DFT results

r²SCAN gives ZnBa$_2$TeO$_6$ [#225] an orientationally averaged static dielectric constant ε(0) of 18.2, a mean polar optical phonon energy of 55 meV and a mean phonon frequency of 37 meV.